DFT results

We ran r2SCAN on a (111)-oriented surface of Ni₂Ta₄C (Fd3̄m) and found that its H adsorption energy (r2SCAN) is -1.084 eV.

We ran r2SCAN on the (001) surface of LaZrPt (P4/nmm) and found that its H adsorption energy (r2SCAN) is -0.55 eV, its CO adsorption energy (r2SCAN) is -2.543 eV and its r2SCAN adsorption energy of H relative to that of CO is 2.00 eV.

When a (131)-oriented surface of NiYGe₂ (Cmcm) is calculated with r2SCAN, the H adsorption energy (r2SCAN) is -0.22 eV, the S adsorption energy (r2SCAN) is -1.78 eV and the r2SCAN adsorption energy of H relative to that of S is 1.55 eV.